Formula & Symmetry & System & Functional & Remark & Result \\
\hline
cubic AlNiFeSc & F-43m & - & r2SCAN meta-GGA & - & interband ε2 (3 eV) 11; interband ε2 (5 eV) 10 \\
K2BaUSe4 & P2/m & - & r2SCAN+rVV10 & - & other spins edge below the valence band top 0.96 eV; other spins edge above the conduction band bottom 0.98 eV \\
monoclinic BiLa2O5 & P21/c & holes & r2SCAN + spin-orbit coupling & The undoped crystal's own electrons and holes change the coefficient by 10 μV/K or more up to 10²⁰ per cm³ at 300 K, up to 10²⁰ at 600 K and up to 10²¹ at 900 K, and the second set's often at heavier doping and lower temperature too. Those values, of which some even have their sign reversed, hang on the gap, and on giving electrons and holes the same relaxation time. r2SCAN usually makes a gap too narrow. HSE06 gives these bands a gap of 0.11 eV & highest power factor over relaxation time (300 K) 7.5 ×10¹⁰ W/(m K² s); highest power factor over relaxation time (600 K) 9.0 ×10¹⁰ W/(m K² s); highest power factor over relaxation time (900 K) 7.0 ×10¹⁰ W/(m K² s) \\
rhombohedral Al4CdAs4Se & R3m & - & r2SCAN + spin-orbit coupling & - & undoped conductivity over relaxation time (900 K) 7.9e-05 ×10¹⁸ per Ω m s \\
In3Te4 & R-3m & +0.75% uniaxial strain along [1-100] & rev-vdW-DF2 & - & density of states within about 0.2 eV of the Fermi level 0.225 states/eV per atom \\
triclinic MoLi4O5 & P-1 & - & r2SCAN meta-GGA & - & hole mass (at 7° from [101]) 2.6 m_e; hole mass (at 16° from [110]) 3.2 m_e; hole mass (at 31° from [011]) 14 m_e \\
tetragonal CuPdTiHf & P4mm & - & r2SCAN meta-GGA & - & interband ε2 (0.5 eV) 16; interband ε2 (0.75 eV) 36; interband ε2 (1 eV) 47; interband ε2 (1.25 eV) 44; interband ε2 (1.5 eV) 25; interband ε2 (2 eV) 22 \\
trigonal GeGaSbSe & P3m1 & - & r2SCAN+D3(BJ) & - & lowest optical phonon at the zone centre (negative if imaginary) 52.27 cm⁻¹ \\
KYHgCl6 & P-31c & - & r2SCAN+rVV10 & - & field gradient Vzz (K) -0.078 ×10²¹ V/m²; field gradient's asymmetry (K) 0.00; quadrupole coupling size (K) 0.114 MHz; highest NQR line (K) 0.057 MHz; field gradient's asymmetry (Y) 0.00 \\
Fm-3m GeTe(100) on I4/mmm CaO2(001) & - & - & r2SCAN+rVV10 & - & work of separation 0.38 J/m²; shortest distance across 3.02 Å; interface dipole 0.35 eV \\
orthorhombic Zn3Pt2Sr3 & Cmcm & - & r2SCAN meta-GGA & - & elastic constant (C11) 77.1 GPa; elastic constant (C12) 35.0 GPa; elastic constant (C13) 52.3 GPa; elastic constant (C22) 58.9 GPa; elastic constant (C23) 26.5 GPa; elastic constant (C33) 79.9 GPa \\
orthorhombic Zr2ScAs & Cmcm & - & MACE-MPA-0 (machine-learned potential) & - & formation energy -0.72 eV/atom \\
a-Bi0.55Pb0.45O1.275 & - & - & r2SCAN+rVV10 & a learned potential made the glass; the cells have voids & Cahill-Pohl minimum thermal conductivity at 300 K 0.34 W/(m K); Cahill-Pohl minimum thermal conductivity at high temperature 0.34 W/(m K); longitudinal speed of sound 2.18 km/s; transverse speed of sound 1.20 km/s \\
triclinic SnTiF6 & P1 & - & DD-r2SCANH with spin-orbit coupling & - & theoretical band gap 6.13 eV \\
orthorhombic Au2Rh2La3Ge4 & Immm & - & r2SCAN meta-GGA & - & mean interband ε2 from 800 to 2500 nm 23 \\
monoclinic Ca5Si2N6 & C2/m & N interstitial & r2SCAN with HSE06 band edges & further charges may be stable & transition level below conduction band (+3/+1) 3.70 eV; transition level above valence band (+1/0) 0.76 eV; transition level below conduction band (+1/0) 2.96 eV; transition level above valence band (0/-1) 1.62 eV; transition level below conduction band (0/-1) 2.10 eV \\
cubic BAs & - & Si substitutional on As complexed with a Si substitutional on As & HSE06 hybrid DFT & - & net spin moment (charge -1) 1 μB; net spin moment (charge -2) 0 μB \\
monoclinic C12H10Cl2N4Zn & C2/c & - & r2SCAN+rVV10 & - & theoretical least direct gap 3.70 eV \\
hexagonal Nb5Si3 & P63/mcm & Sc substitutional on Nb (8-fold site), sublattice concentration 1/20 & r2SCAN+rVV10 & - & density of states within about 0.4 eV of the Fermi level 0.697 states/eV per atom \\
cubic Si3Cl8 & F-43c & - & r2SCAN+rVV10 & - & shear modulus 5.7 GPa; Young's modulus 14.1 GPa; Poisson ratio 0.23; density 2.00 g/cm³; hydrostatic bulk modulus 8.8 GPa; universal anisotropy index 0.08 \\
orthorhombic PtNa2Se2(010) surface & Cmc21 & terminated by Se over Na, from the bulk band edges & HSE06 hybrid DFT & - & surface electron affinity 2.97 eV \\
Sr5Pd2Ag & I4/mcm & - & r2SCAN meta-GGA & - & interband ε2 (3 eV) 4.9; interband ε2 (5 eV) 2.5 \\
tetragonal Al2AuCuTe4(102) surface & I-4 & terminated by Te over CuAuAl2Te3, from the bulk band edges & r2SCAN+rVV10 & - & surface ionization energy 5.02 eV \\
tetragonal Zn2TiMg & P4/mmm & - & r2SCAN meta-GGA & - & log moment slope with log volume 0.61; hydrostatic bulk modulus 82.7 GPa \\
tetragonal Cu5Ni3 & P4mm & uniaxial strain ε = -1% along [110] & DFT (PBEsol) & - & volume 11.0 Å³/atom \\
tetragonal Pt3NbCa2Si4 & P-4m2 & - & r2SCAN meta-GGA & - & mean Bader basin volume (Ca) 13.0 Å³; mean Bader basin volume (Nb) 15.9 Å³; mean Bader basin volume (Pt) 26.1 Å³; mean Bader basin volume (Si) 14.9 Å³ \\
hexagonal AlGaLa & P-6m2 & - & r2SCAN meta-GGA & - & electrons per atom (filled shells, La 5d) 2.0; band centre from the Fermi level (filled shells, La 5d) -1.57 eV; electrons per atom (filled shells, La 4f) 0.1; band centre from the Fermi level (filled shells, La 4f) -1.38 eV; electrons per atom (filled shells, Ga 4s) 1.0; band centre from the Fermi level (filled shells, Ga 4s) -6.61 eV \\
triclinic RhNi2S4 & P-1 & - & r2SCAN meta-GGA & - & largest spin moment within a sphere 0.33 μB \\
hexagonal Cr3Bi2O8 & P63mc & - & r2SCAN+U & - & states at the Fermi level per eV per atom of its element (Bi 6s) 0.013; states at the Fermi level per eV per atom of its element (Bi 6p) 0.014; states at the Fermi level per eV per atom of its element (Cr 3d) 0.47; states at the Fermi level per eV per atom of its element (O 2p) 0.14 \\
hexagonal BeKSb & P-6m2 & - & HSE06 hybrid DFT & - & lowest optical phonon at the zone centre (negative if imaginary) 91.43 cm⁻¹ \\
tetragonal FeKO2 & I-42d & - & r2SCAN meta-GGA & - & net magnetic moment 0.00 μB/atom \\
tetragonal SnMg2SiN4 & I-4 & - & HSE06 hybrid DFT & - & theoretical smallest direct gap 3.751 eV \\